Simulation summary

Compound & Symmetry & Case & Theory & Remark & ε(0) \\
\hline
monoclinic K$_{2}$TeCl$_{6}$ & - & - & r²SCAN and r²SCAN+rVV10 & - & 6.7 \\
MgTaF$_{6}$ & C2/m, monoclinic & - & r²SCAN and HSE06 & has imaginary modes & 5.4 \\
rocksaline MgMoN$_{2}$ & - & +1% [0001] uniaxial strain & AM05 & - & 15.4 \\
BeZn3Te4 & P-4m2 & +2.4% biaxial strain in the (100) plane & r²SCAN & - & 10.4 \\